Simulation summary

Ba4As2S in Fd-3m was studied in r²SCAN+rVV10, where its formation energy from the elements equals -1.53 eV atom⁻¹.

Within r²SCAN, SrAu2Ga2 in P4/nmm is found to have a formation energy from the elements of -0.64 eV atom⁻¹.

VRhSb in F-43m was studied in r²SCAN, where its formation energy from the elements equals -0.44 eV atom⁻¹.

MnZn6 in Fm-3m was studied in r²SCAN, where its formation energy from the elements equals -0.04 eV atom⁻¹.

Within r²SCAN, Li2KICl2 in I-42m is found to have a formation energy from the elements of -1.92 eV atom⁻¹.

Within r²SCAN+rVV10, K2Cu2TiS4 in P4_2/mcm is found to have a formation energy from the elements of -1.24 eV atom⁻¹.

HfW2N in P4/nmm was studied in HSE, where its formation energy from the elements equals -0.83 eV atom⁻¹.

FeTiTe3 in P2_1/m was studied in r²SCAN+rVV10, where its formation energy from the elements equals -0.51 eV atom⁻¹.

MgCd2ZnTe4 in I-4 was studied in r²SCAN, where its formation energy from the elements equals -0.68 eV atom⁻¹.

Within r²SCAN, Ba4MgTa10O30 in Imm2 is found to have a formation energy from the elements of -3.24 eV atom⁻¹.

Pb3Te2Cl2 in C2/m was studied in r²SCAN+rVV10, where its formation energy from the elements equals -0.83 eV atom⁻¹.

Na15Sn4 in I-43d was studied in r²SCAN, where its formation energy from the elements equals -0.21 eV atom⁻¹.

K3ErBi2Te6 in C2/m was studied in r²SCAN+rVV10, where its formation energy from the elements equals -1.03 eV atom⁻¹.

Sr4Bi3 in I-43d was studied in r²SCAN, where its formation energy from the elements equals -1.09 eV atom⁻¹.

Within r²SCAN, BiSb7Te12 in C2/m is found to have a formation energy from the elements of -0.15 eV atom⁻¹.

calcite-type FeBO3 in R-3c was studied in r²SCAN, where its formation energy from the elements equals -2.12 eV atom⁻¹.